Calculated properties

Formula; Symmetry; System; Method; Remark; Result
amorphous Al50Nb35Ti15 oxide; -; -; r2SCAN+rVV10; a learned potential made the glass; "electronic dielectric constant 4.00; static dielectric constant 14.7"
AlCa3Sb3; Pnma; -; r2SCAN+rVV10; -; "rms displacement at 298 K (Sb, a) 0.099 Å; rms displacement at 298 K (Sb, b) 0.096 Å; rms displacement at 298 K (Sb, c) 0.102 Å"
MgCu2SiSe2S2; Pmn21; -; r2SCAN meta-GGA; -; formation energy -0.73 eV per atom
K2CaSn2S4; C2/m; +3.6% biaxial strain in the (100) plane; GGA-PBEsol; -; "energy relative to the unstrained cell 6.802 meV/atom; mean in-plane stress, positive in tension 0.950 GPa"
WCoGe; P63mc; -; HSE06 hybrid DFT; -; formation energy 0.27 eV per atom
Sr2GeSe3; P-3m1; -; r2SCAN meta-GGA; -; calculated band gap 1.77 eV
ordered Mg0.125Zn0.875O; P3m1; -; r2SCAN meta-GGA; -; specific heat at 300 K 0.521 J/(g K)
AlMn2Ge; I4mm; uniaxial strain ε = +1% along [110]; optPBE-vdW; -; "mean Fermi velocity 1.843 10⁵ m/s; energy relative to the unstrained cell 0.905 meV/atom; uniaxial stress, positive in tension 2.232 GPa"
AlRh2Y2; C2/c; -; r2SCAN meta-GGA; -; "width of hyperbolic range 0.00 eV; mean interband ε2 from 800 to 2500 nm 40"
Al4NiBa; Pmma; -; r2SCAN meta-GGA; -; "wavelength (dip in reflectance) 630 nm; reflectance (dip in reflectance) 51 %"
Al14Ca11O32; C2; neutral V_Al defect, Al-rich chemical potential, lattice site 4c, frac. coords. [0.23, 0.88, 0.21]; r2SCAN meta-GGA; -; "unrelaxed formation energy 13.80 eV; change of net moment 1 μB"
GaInO3; Ibca; -; r2SCAN meta-GGA; -; "density 6.73 g/cm³; energy above competing phases 66 meV/atom; cohesive energy 4.66 eV/atom"
SbGaN2; R3m; -; r2SCAN-L; doubtful: it relaxed to a cell whose proportions differ from the given one's by over 8%; volume 15.7 Å³ per atom
ScCoGe; P4/nmm; -; r2SCAN meta-GGA; -; "absorption of a small sphere in water (400 to 700 nm) 15 μm²/μm³; absorption of a small sphere in water (700 to 1350 nm) 5.8 μm²/μm³"
SiSe2; P21/c; -; HSE06 hybrid DFT; -; "electronic permittivity 5.13; refractive index 2.26; birefringence 0.295; reflectance below the gap 0.150; electronic polarisability 11.0 Å³ per formula unit"
VScGe (001) surface; I4/mmm; -; RPBE; -; adsorption energy of H by RPBE -0.01 eV